DFT results

ordered Cd0.5Zn0.125Hg0.375Se0.5Te0.5 (Cm) | MACE-MPA-0+D3(BJ) (machine-learned potential) | conventional cell volume: 1006 Å³ | number of atoms in the cell: 32
rock-salt LiH | r²SCAN+D3 | cell volume V: 61.44 Å³ | number of formula units Z: 4
YMgHgCd (F-43m) | r2SCAN meta-GGA | volume of the unit cell: 364.3 Å³ | number of formula units Z: 4
Ta4NbV3Fe4 (P2/m) | r2SCAN meta-GGA | volume of the conventional unit cell: 169.2 Å³ | number of atoms in the cell: 12 | volume per atom: 14.10 Å³